Calculated properties

Q: What does r2SCAN give for Mn2Au8Ga (space group C2/m, monoclinic)?
A: The density of states at the Fermi energy including spin-orbit interaction is 0.29 per eV per atom.